Simulation summary

crystal; space group; theory; 50 K vibrational entropy [J/(mol K)]; 100 K vibrational entropy [J/(mol K)]; 200 K vibrational entropy [J/(mol K)]; 298 K vibrational entropy [J/(mol K)]; 600 K vibrational entropy [J/(mol K)]; 1000 K vibrational entropy [J/(mol K)]
LaMgSn2; #121; r2SCAN meta-GGA; 26.4; 70.8; 131.6; 169.6; 238.4; 288.8
CrGaS3; #62; r2SCAN meta-GGA; 9.5; 33.5; 85.5; 126.5; 208.0; 270.5